DFT results

With r2SCAN with spin–orbit coupling, we obtain for electrons in HgCu₂GeSeS₃ in Cm (remark: The undoped crystal's own electrons and holes change the coefficient by 10 μV/K or more up to 10¹⁸ per cm³ at 600 K and up to 10¹⁹ at 900 K, and the second set's often at heavier doping and lower temperature too. Those values hang on the gap, and on giving electrons and holes the same relaxation time. r2SCAN usually makes a gap too narrow. HSE06 gives these bands a gap of 0.95 eV) a maximum power factor divided by relaxation time at room temperature of 2.7 ×10¹⁰ W/(m K² s), a maximum power factor divided by relaxation time at 600 K of 9.8 ×10¹⁰ W/(m K² s) and a maximum power factor divided by relaxation time at 900 K of 20 ×10¹⁰ W/(m K² s).

Calculations on RbNbO3 in P4mm with r2SCAN, from the elastic constants yield a compressional wave speed in the polycrystal of 4.77 km/s, a polycrystalline shear wave velocity vs of 2.64 km/s and an elastic Debye temperature of 325 K.

With DFT-r2SCAN, we obtain for Y₆Ge₃AsS₂ in C2/m a stiffness coefficient c44 of 62.0 GPa, a stiffness coefficient c55 of 36.7 GPa, a stiffness coefficient c66 of 28.2 GPa, a stiffness coefficient c15 of 12.8 GPa, a stiffness coefficient c25 of -1.8 GPa and a stiffness coefficient c35 of -16.2 GPa.

With DFT-r2SCAN, we obtain for the lanthanum gallium oxide La₄Ga₆O₁₅ in Ima2 a stiffness coefficient c11 of 208 GPa, a stiffness coefficient c12 of 81.0 GPa, a stiffness coefficient c13 of 91.8 GPa, a stiffness coefficient c22 of 208 GPa, a stiffness coefficient c23 of 101 GPa and a stiffness coefficient c33 of 221 GPa.

Calculations on the point defect F_I in scandium(III) iodide in R-3 (optimal growth conditions for forming the defect) with r2SCAN+rVV10 with HSE06 band edges yield a defect formation energy E^f for a mid-gap Fermi level of 0.51 eV.

With DFT-r2SCAN, we obtain for the (131) face of Al₂GaIr₂NiTi₃ in Amm2 (terminated by 2 Ir, with 2 Ti beneath) a work function of 4.42 eV.

With r2SCAN+rVV10, we obtain for a-Al₂O₃-SiO₂ (48.1 mol% Al₂O₃, balance SiO₂) (remark: a learned potential made the glass) a ρ of 2.87 g/cm³.

Calculations on the (11-2) face of calcium niobium molybdenum oxide Ca₂NbMoO₆ in P2₁/c with DFT-r2SCAN yield a surface ionization potential of 3.79 eV.

With HSE06 with spin–orbit coupling, we obtain for the lanthanum palladium sulfide La₂PdS₃ in C2/c an intrinsic carrier concentration at 900 K of 2.3e+15 cm^-3.

With DFT-r2SCAN, we obtain for Sc₄GeP₂ in Cmcm a mean atomic volume of 20.4 Å^3/atom.

Calculations on crystalline HfScN₂/a-ZrO₂, with 4.5 interfacial O atoms per nm² with DFT-r2SCAN (remark: a learned potential made the glass) yield a vacuum work function of the separated metal slab of 5.461 eV.

With DFT-r2SCAN, we obtain for the yttrium iridium phosphide YIrP in P-62m a density of states within about 0.2 eV of the Fermi energy of 0.419 states/eV per atom.

Calculations on ZnIn2Se4 in P-42m (+2% biaxial strain in the (001) plane, other dimensions held) with DFT-PBEsol yield a wavenumber of the lowest-lying optical phonon at the Brillouin zone centre (negative if imaginary) of 55.06 1/cm.

With DFT-r2SCAN, we obtain for the yttrium palladium gold silicide YPdAuSi₂ in I-4m2 a small-sphere absorption in water over the 400–700 nm range of 18 μm²/μm³ and a small-sphere absorption in water over the 700–1350 nm range of 7.0 μm²/μm³.

With DFT-r2SCAN, we obtain for RbCdInF6 in Imma a ΔE_hull of 56 meV per atom, a cohesion energy of 3.79 eV atom⁻¹ and a mass density of 4.10 g/cm³.

Calculations on the yttrium titanium rhodium boride Y₂TiRh₅B₂ in P4/mbm with DFT-r2SCAN yield an Y 4d projected DOS at the Fermi level (states/eV per Y atom) of 0.12, a Ti 3d projected DOS at the Fermi level (states/eV per Ti atom) of 0.40, a Rh 4d projected DOS at the Fermi level (states/eV per Rh atom) of 0.28 and a B 2p projected DOS at the Fermi level (states/eV per B atom) of 0.13.

Calculations on the Pd-Cu-Ag-Au compound Pd₂Cu₂Ag₂Au in C2/m with DFT-r2SCAN yield a stiffness coefficient c46 of 3.6 GPa.

Calculations on Sr₂MnB₂O₆ in C2/m (300 K) with r2SCAN+U yield a phonon frequency below which 50% of the heat is carried of 69 1/cm and a phonon frequency below which 90% of the heat is carried of 225 1/cm.

Calculations on the point defect As_S in antimony thiophosphate in P-1 (2i site at (0.2, 0.87, 0.75), under the growth conditions most favorable for the defect) with r2SCAN+rVV10 with HSE06 band edges yield an E_f(q = +1, EF = E_VBM) of 0.04 eV, an E_f(q = 0, EF = E_VBM) of 1.06 eV and an E_f(q = -1, EF = E_VBM) of 2.10 eV.

Calculations on the point defect As_Se in La₄N₂Se₃ in C2/c (at (0.12, 0.13, 0.54), Wyckoff 8f) with r2SCAN+rVV10 with HSE06 band edges yield a (+/0) CTL above the VBM of 0.64 eV, a (+/0) CTL below the CBM of 1.74 eV, a (0/−) CTL above the VBM of 0.96 eV and a (0/−) CTL below the CBM of 1.42 eV.

With DFT-PBEsol, we obtain for monoclinic aluminum orthoniobate in C2/m (remark: without LO-TO splitting) a highest Γ-point phonon frequency of 921 1/cm.

Calculations on the (10-11) face of α-chromic oxide (O-terminated, with Cr, O and Cr beneath) with r2SCAN+U yield a change in distance of the outermost O atoms from the slab midplane on relaxation of -0.02 Å.

With DFT-HSE06, we obtain for the (100) face of MnOF₂ in P2₁/c (F-terminated, with Mn beneath, from the bulk band edges) a surface ionization potential of 6.68 eV.

Calculations on potassium hexahydridosilicate in Fm-3m with DFT-PBEsol yield a mean atomic volume of 12.3 Å^3/atom.

With HSE06 with spin–orbit coupling, we obtain for In₃AsTeSe₂ in Cm a Seebeck coefficient α at 600 K without doping of -611 uV/K and a Seebeck coefficient α at 900 K without doping of -432 uV/K.

With DFT-r2SCAN, we obtain for the La-Mg compound La₃Mg₅ in Im-3m a density of electronic states at εF of 0.83 per eV per atom.

Calculations on NdN in Fm-3m with LAK yield an E_form of -1.48 eV atom⁻¹. In experiments on NdN (Fm-3m), the formation enthalpy is -73 kcal/mol (NaCl type).

With DFT-r2SCAN, we obtain for SrSc2Pt9 in R-3m a calculated band gap Eg of 0.00 eV.

Calculations on NaTlOsF6 in P312 with DFT-r2SCAN yield a ΔE_hull of 47 meV per atom, a cohesion energy of 4.03 eV atom⁻¹, a mass density of 5.36 g/cm³ and a heat of formation with spin-orbit effects included of -2.178 eV atom⁻¹.

With DFT-r2SCAN, we obtain for the Ir-Ga-Al compound IrGa₄Al in I4/mcm an E_form of -0.35 eV atom⁻¹.

With DFT-r2SCAN, we obtain for AgGa2VO6 in C2/c a m*_DOS (electrons) of 3.4 m₀, an effective density of states at the conduction band edge at room temperature of 1.6e+20 cm^-3, an energy difference between the first and second conduction bands of 0.05 eV, an effective mass of holes of 11 m₀, a hole density-of-states effective mass of 14 m₀ and a valence-band effective DOS at room temperature of 1.4e+21 cm^-3.

With DFT-r2SCAN, we obtain for Sc5Ni2Au in I4/mcm a number of electrons outside the atoms per formula unit of 0.10.